Computed values

We ran r²SCAN+rVV10 on arsenic-tellurium-selenium-sulfur glass (18 at.% As, 57 at.% Te, 13 at.% Se and 12 at.% S) (remark: a learned potential made the glass) and found that its material density is 5.119 g/cm^3, its elastic modulus is 19.6 GPa, its average number of nearest neighbors per atom is 2.31, its avg. bond length is 2.629 Å and its formation energy per atom (E_form) is 0.0672 eV/atom. When Ti-Ta-Zr-O glass (cation ratio Ti:Ta:Zr = 50:26:24) is calculated with r²SCAN+rVV10 (remark: a learned potential made the glass), the material density is 5.56 g/cm^3. We ran r²SCAN+D4 on TeSe2 (P-3m1, No. 164) and found that its D_calc is 5.71 g/cm^3 and its decomposition energy ΔEd (compound minus competing phases) is 18 meV per atom. We ran r²SCAN+U on Mn5Ti4O18 (C2/m, No. 12) and found that its D_calc is 4.48 g/cm^3. We ran r2SCAN meta-GGA on Sc2SO6 (P212121, No. 19) and found that its D_calc is 4.05 g/cm^3, its decomposition energy ΔEd (compound minus competing phases) is 307 meV per atom and its cohesive energy of the solid is 5.65 eV/atom. We ran r²SCAN+rVV10 on amorphous In62Si19Zn19 oxide (remark: a learned potential made the glass) and found that its material density is 5.932 g/cm^3, its elastic modulus is 103.300 GPa, its average cation CN is 5.163, its avg. bond length is 2.058 Å and its formation energy per atom (E_form) is -2.015 eV/atom. When antiperovskite Sc3InN is calculated with r2SCAN meta-GGA, the D_calc is 4.95 g/cm^3, the decomposition energy ΔEd (compound minus competing phases) is -86 meV per atom, the cohesive energy of the solid is 5.13 eV/atom and the electronic density of states at the Fermi level N(EF) is 0.47 per eV per atom. When amorphous Fe69Co15Ta10Zr6 is calculated with r2SCAN meta-GGA (remark: a learned potential made the glass), the material density is 9.055 g/cm^3 and the formation energy per atom (E_form) is 0.074 eV/atom.